Calculated properties

r2SCAN+rVV10 run on Mn5Fe2S8 (I-4m2) finished: computed electronic band gap = 0.74 eV